Computed values

Ca<sub>4</sub>Te<sub>2</sub>SeS [#10]
functional: r2SCAN+rVV10
highest phonon frequency: 273 cm-1
highest longitudinal phonon frequency at gamma: 273 cm-1
mean phonon frequency: 150 cm-1
Debye temperature of the mean phonon frequency: 287 K
widest phonon gap: 0 cm-1
zero point energy: 27.8 meV/atom

chalcopyrite BeSiP<sub>2</sub>
functional: r2SCAN
electron mass (in the ab plane): 0.39 m_e
electron mass (along c): 0.31 m_e

Sn2HfF8 [C2/m], +0.75% biaxial strain in the (001) plane
functional: HSE06
calculated band gap: 5.10 eV

film of CoPt(100) on monoclinic Al<sub>2</sub>O<sub>3</sub>(100)
functional: r2SCAN+rVV10 with HSE06 band edges
remark: this method failed a lab check: a barrier's change between two metals on one substrate
electron barrier: 2.44 eV
hole barrier: 4.20 eV

Bi<sub>4</sub>Sc<sub>2</sub>Ba<sub>3</sub> [#12], under biaxial strain of +0.75% in the (100) plane
functional: PBEsol
calculated band gap: 0.23 eV

AlS [#12]
functional: r2SCAN+rVV10 shifted to the HSE06 gap
refractive index at long wavelengths: 2.41
electronic permittivity: 5.82
refractive index at 589 nm: 2.60
birefringence at long wavelengths: 0.194
birefringence at 589 nm: 0.321
onset of direct absorption at 1 per μm: 2.44 eV

Gd4N2Se2S [C2/m]
functional: HSE06
calculated band gap: 2.27 eV

FeGd<sub>3</sub>O<sub>6</sub> [#36]
functional: r2SCAN+U
remark: the magnetic order is undecided
largest atomic moment: 6.86 μB
magnetisation: 0.75 T
lead of parallel spins over the best other order: -13 meV per magnetic atom

Y2NiZn5 [Cmcm]
functional: r2SCAN
plasma frequency: 3.70 eV
rms Fermi velocity: 4.49 ×10⁵ m/s
resistivity times mean free path: 16.9 ×10⁻¹⁶ Ω m²
lowest plasma frequency: 2.57 eV
highest plasma frequency: 4.74 eV
resistivity times mean free path along best axis: 10.6 ×10⁻¹⁶ Ω m²

PdCu<sub>3</sub>/H-terminated diamond(110) interface
functional: r2SCAN with HSE06 band edges
remark: this method failed its lab check
electron barrier: 4.83 eV
hole barrier: 0.47 eV

RbHS3 [P21]
functional: r2SCAN+rVV10
elastic constant (C11): 22.7 GPa
elastic constant (C12): 13.8 GPa
elastic constant (C13): 10.2 GPa
elastic constant (C22): 30.7 GPa
elastic constant (C23): 7.4 GPa
elastic constant (C33): 29.6 GPa

Bi<sub>2</sub>MnTi<sub>4</sub> [#140]
functional: r2SCAN
net moment: 0.14 μB/atom